r2SCAN run on MgCoRuSi in F-43m finished: volume of the unit cell = 197.3 Å³, number of atoms in the cell = 16
r2SCAN run on Y2Ti3O9 in P21/c finished: volume of the unit cell = 653.5 Å³, number of atoms in the cell = 56, volume per atom = 11.67 Å³
PET-MAD-S 1.6 (machine-learned potential) run on BaSn2S3 in P-3m1 finished: volume of the unit cell = 164.7 Å³, number of formula units Z = 1
HSE06 run on InGa3PSb3 in Pmm2 finished: volume of the unit cell = 224.1 Å³, number of formula units Z = 1